r2SCAN and HSE06 gives La4MnOSe6 (P63mc) a highest electromechanical coupling k² in the thickness-shear mode of 3.8 %, a maximum clamped-film piezoelectric constant e_31,f of 0.40 C m⁻² and a highest figure of merit for piezoelectric energy harvesting of 0.77 GPa.
PET-MAD-S 1.6 (machine-learned potential) gives CsNaPo (P4/nmm) a compression modulus of 13 GPa.
r2SCAN predicts that SrMgAgZn2 (Imm2) has a formation energy from the elements of -0.2 eV atom⁻¹.
r2SCAN predicts that Ag3TiF8 (C222) has a total magnetic moment per atom of 0.1 Bohr magnetons per atom.
r2SCAN predicts that AuF4 (Fdd2) has a B/G of 2.46, a longitudinal acoustic velocity of 2.66 km/s, a speed of sound (transverse waves) of 1.36 km/s, an average elastic wave velocity v_m of 1.53 km/s, a Θ_D of 189 K and an amorphous limit of the lattice thermal conductivity of 0.52 W/(m·K).
PBEsol gives Cs2MgC2O6 (R-3m) (remark: doubtful: it relaxed to a cell whose proportions differ from the given one's by over 8%) a minimum optical phonon frequency ω_min at the Γ point (imaginary modes negative) of 49.52 cm-1, a direction-averaged optical dielectric constant of 2.759, a long-wavelength refractive index n_∞ averaged over polarisation directions of 1.661 and an optical anisotropy Δn (n_e − n_o) of -0.161.
r2SCAN predicts that RbV2O4(IO3)3 (Ima2) has a mean Rb Bader volume of 27.9 Å3, a mean V Bader volume of 6.5 Å3, a mean I Bader volume of 15.3 Å3 and a mean O Bader volume of 15.3 Å3.
PBEsol predicts that WTa2Pt (P4/mmm) has a compression modulus of 266 GPa.
PBEsol+DMFT gives ordered FeS0.5Se0.5 (P4mm) a maximum PM-phase persistent d-shell moment of 0.347 Bohr magnetons, a largest instantaneous d-shell moment m_inst of 1.840 Bohr magnetons and a mass enhancement m*/m of 1.551.
r2SCAN+rVV10 with HSE06 band edges predicts that a missing hydrogen atom in AgVO3·H2O (Pnma) (remark: further charges may be stable) has a zero-phonon line for electron capture in charge state 0 of 2.03 eV, a Franck–Condon shift for electron capture at charge 0 of 0.49 eV, an avg. phonon energy (e⁻ capture at q = 0) of 108 meV, a classical barrier for electron capture by multiphonon emission at a center of charge 0 of 1.20 eV, an emission peak energy for radiative electron capture in charge state 0 of 1.54 eV and a photoluminescence linewidth at 300 K for recombination of a conduction-band electron with the defect in charge state 0 of 0.55 eV.
PBEsol predicts that a neutral missing sulfur atom (site 5 of 5) in Hf2Sn2S5Se3 (P3m1) (48-atom cell) (remark: doubtful: the moment doesn't fit the electron count, so bands are partly filled on this k-mesh) has a calculated largest energy gap near the Fermi level of 0.204 eV and a calculated energy of the lowest unoccupied state relative to the highest occupied state of 0.000 eV.
r2SCAN predicts that Ti4Ni3 (P6/mmm) has a volume per atom of 14 A^3/atom.
rSCAN predicts that K2Li4BiAs (Pmm2) has a conduction-band effective mass of 0.19 mₑ.
r2SCAN predicts that Al6PSb5 (Pmmm) (at 4.5 GPa) has an a-axis length of 3.150 Å, a b lattice parameter of 7.040 Å, a lattice constant c of 10.64 Å, a theoretical density of 5.641 g cm⁻³, an average nearest-neighbor distance ⟨d_NN⟩ of 2.822 Å and a d_min(P–first shell) of 2.578 Å.
PBEsol predicts that TbH2O2Cl(0 1 0) (P2_1/m) (5.4 Å film) (remark: not the ground state) has a surface energy σ of 0.6 J/m2.
HSE06 gives Ni5Pd (P4/mmm) (spins ferromagnetic) (remark: doubtful: it includes the strain energy of another functional's geometry) a formation energy from the elements of 0.0 eV atom⁻¹.